According to r²SCAN, scandium hafnium antimonide (ScHf2Sb) in I-4 has a unit-cell volume of 726.1 Å³ and a number of formula units Z of 8.

At the GGA-PBE level, barium zirconium titanium oxide (Ba2ZrTiO6) in Fm-3m shows a conventional cell volume of 559.3 Å³ and a number of formula units Z of 4.

At the GGA-PBE level, orthorhombic tridymite (SiO2) in C2221 shows a unit cell volume of 355.4 Å³, a number of formula units Z of 8 and a volume per atom of 14.81 Å³.

At the r2SCAN+D3(BJ) level, YLuB2 in P-1 shows a volume of the unit cell (8 atoms) of 137.8 Å³ and a volume per atom of 17.22 Å³.

At the r2SCAN+rVV10 level, Ba6PN2F3 in C2/m shows a unit cell volume (Z = 2) of 587.5 Å³.

At the rev-vdW-DF2 level, Te2Se in R3m shows a volume of the unit cell (hexagonal axes) of 277.7 Å³ and a number of atoms in the cell of 9.

According to GGA-PBEsol, Au2Ga intermetallic in P63/mmc has a unit cell volume of 101.2 Å³, a number of formula units Z of 2 and a volume per atom of 16.87 Å³.

At the r2SCAN+rVV10 level, KWO3 in Pn-3 shows a unit cell volume of 841.2 Å³ and a number of formula units Z of 12.

According to r²SCAN, Ag6Au5Zn intermetallic in Immm has a unit cell volume (24 atoms) of 410.6 Å³.

According to GGA-PBE, silver tin lead iodide (Ag2SnPbI6) in P4/m has a volume of the unit cell (Z = 1) of 438.0 Å³.

At the GGA-PBEsol level, GdCu5 intermetallic in P6/mmm shows a volume of the conventional unit cell of 86.39 Å³ and a number of atoms in the cell of 6.

At the RPBE level, InGaAlP3 in P3m1 shows a unit cell volume (Z = 1) of 139.1 Å³.